DFT (r2SCAN) gives intermetallic BaPd4Ag8 [I4/mmm] (remark: metallic, and in good metals electrons carry most of the heat) a bulk over shear modulus of 3.22, a longitudinal sound speed of 3.73 km/s, a transverse sound speed of 1.75 km/s, a mean sound speed of 1.97 km/s, a Debye temperature of 221 K and a minimum lattice thermal conductivity of 0.57 W/(m K).
r2SCAN+rVV10 gives KAg2AsBr6 [R3] an energy above hull of 56 meV/atom, a cohesive energy of 2.63 eV/atom and a density of 4.57 g/cm³.
DFT (r2SCAN) predicts that intermetallic Ca4GaBi [C2/c] has a field gradient Vzz (Ga) of 10.1 ×10²¹ V/m², a field gradient's asymmetry (Ga) of 0.29, a quadrupole coupling size (Ga) of 41.9 MHz, a highest NQR line (Ga) of 21.3 MHz, a field gradient Vzz (Bi) of 17.5 ×10²¹ V/m² and a field gradient's asymmetry (Bi) of 0.50.
hybrid DFT (HSE06) gives Be3Si4CN6 [R3] a calculated least direct gap of 4.77 eV.
r2SCAN+rVV10 gives Ni(001) on Ta2O5(100) (B-type pentoxide structure) a spacing of 1.66 Å.
r2SCAN+rVV10 predicts that Sr4As2Se [Fd-3m] has a distance to the next valence band of 0.00 eV.
rev-vdW-DF2 gives Ti2PdNiSi4 (titanium palladium nickel silicide) [Pm] (-1.2% uniaxial strain along [010]) a density of states within about 0.2 eV of the Fermi level of 0.409 states/eV per atom.
DFT (r2SCAN) gives LiRaH3 (lithium radium hydride) [Pm-3m] an energy above hull of 0.0 meV/atom, a cohesive energy of 2.57 eV/atom, a density of 5.63 g/cm³ and a formation energy with spin-orbit coupling of -0.561 eV/atom.
DFT-PBEsol predicts that intermetallic AgZr2Al [P4/mmm] (on the lattice of MgZr2Al) has a density of states within about 0.2 eV of the Fermi level of 0.909 states/eV per atom and a mean Fermi velocity of 3.814 10⁵ m/s.
DFT (r2SCAN) predicts that Hf3ZrAs2P2 [P3m1] has a resistivity times mean free path along worst axis of 45.6 ×10⁻¹⁶ Ω m².
a dielectric-dependent hybrid with spin–orbit coupling gives the YScO3/Ba0.5Sr0.5Sn0.25Ge0.75O3 interface on Na0.5Ag0.5TaO3(001) (remark: this method failed a lab check: barrier for electrons) an electron barrier from the first layer into the second of -4.776 eV.
hybrid DFT (HSE06) gives CuFe(PO4)2 [R3] a sizes of the largest moments within atomic spheres (Fe) of 4.00 μB and a sizes of the largest moments within atomic spheres (Cu) of 1.18 μB.
TASK gives intermetallic Rh2CoAl3 [Cmmm] a density of states within about 0.4 eV of the Fermi level of 0.346 states/eV per atom.
r2SCAN+rVV10 with HSE06 band edges predicts that I4/mcm TiSb2(101) on F-43m InSb(110) (remark: this method failed a lab check: a barrier's change between two metals on one substrate) has an electron barrier of 0.05 eV and a hole barrier of 0.04 eV.
r2SCAN with HSE06 band edges predicts that Sc on Cu's site in CuScHfS4 [Imma] (in the growth that favours it most) (remark: further charges may be stable) has a formation energy with Fermi level at valence band top (charge +2) of -1.37 eV, a formation energy with Fermi level at valence band top (charge +1) of -0.49 eV and a formation energy with Fermi level at valence band top (charge 0) of 0.40 eV.
PBEsol+DMFT at 600 K with a fixed double counting gives intermetallic MnNi3Al4 [R-3m] (double counting: fixed, bands: pbesol, kelvin: 600) a magnetic ions' share of the states at the poorer edge of the gap by DMFT, taken as 0 if there is no gap or a wide band sets it of 0.00 % and a mean lasting moment of the Mn atoms by DMFT of 3.47 μB.